When RbIO4 (I41/a) is calculated with DFT-r2SCAN, the √⟨u²⟩ per Cartesian component for Rb at 0 K is 0.053 Å, the √⟨u²⟩ per Cartesian component for I at 0 K is 0.042 Å and the √⟨u²⟩ per Cartesian component for O at 0 K is 0.074 Å. When the gallium sulfide Ga2S3 (Cm) ([001] axis strained uniaxially by +1.6%) is calculated with GLLB-SC (remark: doubtful), the hole effective mass (harmonic mean over directions) is 1.193 mₑ.